Computed values

According to r²SCAN+SOC, electrons in BaZn(CO3)F2 [P63/m] has a maximum S²σ/τ at 600 K for abs(S) ≥ 100 μV/K of 8.6 ×10¹⁰ W/(m K² s) and a maximum S²σ/τ at 900 K for abs(S) ≥ 100 μV/K of 17 ×10¹⁰ W/(m K² s).
According to r²SCAN+SOC, electron transport in CaMg5Se6 [C2/m] has a peak relaxation-time-normalized power factor at 300 K of 6.6 ×10¹⁰ W/(m K² s), a peak relaxation-time-normalized power factor at 600 K of 20 ×10¹⁰ W/(m K² s) and a peak relaxation-time-normalized power factor at 900 K of 35 ×10¹⁰ W/(m K² s).
According to r²SCAN+SOC, hole carriers in La(CN2)F [Cmcm] has a peak relaxation-time-normalized power factor at 300 K of 4.8 ×10¹⁰ W/(m K² s), a peak relaxation-time-normalized power factor at 600 K of 13 ×10¹⁰ W/(m K² s) and a peak relaxation-time-normalized power factor at 900 K of 24 ×10¹⁰ W/(m K² s).
At the r²SCAN+SOC level, hole carriers in Ba5PtSe4 [I4/mmm] (remark: The undoped crystal's own electrons and holes change the coefficient by 10 μV/K or more up to 10¹⁸ per cm³ at 900 K, and the second set's often at heavier doping and lower temperature too. Those values hang on the gap, and on giving electrons and holes the same relaxation time. r2SCAN usually makes a gap too narrow) shows a peak relaxation-time-normalized power factor at 300 K of 13 ×10¹⁰ W/(m K² s), a peak relaxation-time-normalized power factor at 600 K of 22 ×10¹⁰ W/(m K² s) and a peak relaxation-time-normalized power factor at 900 K of 28 ×10¹⁰ W/(m K² s).
At the HSE06+SOC level, hole carriers in SrYCuSe2S [Cmcm] shows a peak relaxation-time-normalized power factor at 300 K of 6.0 ×10¹⁰ W/(m K² s), a peak relaxation-time-normalized power factor at 600 K of 19 ×10¹⁰ W/(m K² s) and a peak relaxation-time-normalized power factor at 900 K of 35 ×10¹⁰ W/(m K² s).
According to HSE06+SOC, hole carriers in BaZnS2 [Pnma] has a peak relaxation-time-normalized power factor at 300 K of 7.9 ×10¹⁰ W/(m K² s), a peak relaxation-time-normalized power factor at 600 K of 20 ×10¹⁰ W/(m K² s) and a peak relaxation-time-normalized power factor at 900 K of 33 ×10¹⁰ W/(m K² s).
According to r²SCAN+SOC, hole carriers in CdGa4Sb4Se [R3m] (remark: The undoped crystal's own electrons and holes change the coefficient by 10 μV/K or more up to 10¹⁸ per cm³ at 600 K and up to 10¹⁹ at 900 K, and the second set's often at heavier doping and lower temperature too. Those values, of which some even have their sign reversed, hang on the gap, and on giving electrons and holes the same relaxation time. r2SCAN usually makes a gap too narrow. HSE06 gives these bands a gap of 0.60 eV) has a peak relaxation-time-normalized power factor at 300 K of 2.7 ×10¹⁰ W/(m K² s), a peak relaxation-time-normalized power factor at 600 K of 8.5 ×10¹⁰ W/(m K² s) and a peak relaxation-time-normalized power factor at 900 K of 17 ×10¹⁰ W/(m K² s).
According to r²SCAN+SOC, hole carriers in CaAlSiO4F [C2/c] has a peak relaxation-time-normalized power factor at 300 K of 8.9 ×10¹⁰ W/(m K² s), a peak relaxation-time-normalized power factor at 600 K of 18 ×10¹⁰ W/(m K² s) and a peak relaxation-time-normalized power factor at 900 K of 22 ×10¹⁰ W/(m K² s).
At the r²SCAN+SOC level, electron transport in BaV2O6 [C2/m] (remark: The electrons are so heavy that they may hop rather than move in bands, which the calculation assumes) shows a peak relaxation-time-normalized power factor at 300 K of 14 ×10¹⁰ W/(m K² s), a peak relaxation-time-normalized power factor at 600 K of 18 ×10¹⁰ W/(m K² s) and a peak relaxation-time-normalized power factor at 900 K of 18 ×10¹⁰ W/(m K² s).
According to HSE06+SOC, holes in BaSe2 [C2/c] has a peak relaxation-time-normalized power factor at 600 K of 28 ×10¹⁰ W/(m K² s) and a peak relaxation-time-normalized power factor at 900 K of 36 ×10¹⁰ W/(m K² s).
According to r²SCAN+SOC, hole carriers in La3AlS6 [Cmc21] has a peak relaxation-time-normalized power factor at 300 K of 7.9 ×10¹⁰ W/(m K² s), a peak relaxation-time-normalized power factor at 600 K of 14 ×10¹⁰ W/(m K² s) and a peak relaxation-time-normalized power factor at 900 K of 18 ×10¹⁰ W/(m K² s).
At the r²SCAN+SOC level, hole carriers in ilmenite-type CuVO3 [R-3] (remark: The undoped crystal's own electrons and holes change the coefficient by 10 μV/K or more up to 10¹⁹ per cm³ at 600 K and up to 10²⁰ at 900 K, and the second set's often at heavier doping and lower temperature too. Those values, of which some even have their sign reversed, hang on the gap, and on giving electrons and holes the same relaxation time. r2SCAN usually makes a gap too narrow. HSE06 gives these bands a gap of 1.43 eV) shows a peak relaxation-time-normalized power factor at 300 K of 32 ×10¹⁰ W/(m K² s), a peak relaxation-time-normalized power factor at 600 K of 32 ×10¹⁰ W/(m K² s) and a peak relaxation-time-normalized power factor at 900 K of 28 ×10¹⁰ W/(m K² s).